DFT results

## orthorhombic MgH2F4 in Pnnm, #58
r²SCAN+rVV10 results
unit-cell volume (Z = 2): 143.6 Å³
volume per atom: 10.26 Å³

## cubic thallium monoiodide (TlI) in Fm-3m, #225
HSEsol results
unit cell volume: 333.4 Å³
number of atoms in the cell: 8

## orthorhombic GeAs2STe3 in Imm2, #44
DFT (LDA) results
cell volume V (Z = 2): 360.4 Å³

## LiTaF6 in P42/mcm
r²SCAN0+SOC results
volume of the unit cell: 189.2 Å³
number of formula units Z: 2
volume per atom: 11.83 Å³